Calculated properties

formula; symmetry; functional; unit cell volume (9 atoms) [Å³]; volume per atom [Å³]
quartz-type BeF₂; P3₁21; HSE06; 104.1; 11.57